| compound | symmetry | method | total spin moment [μB per formula unit] |
|---|---|---|---|
| NbSiO4 | P21 | r²SCAN | 0.00 |
| GaAlSeS2 | P-3m1 | optB86b-vdW | 0.00 |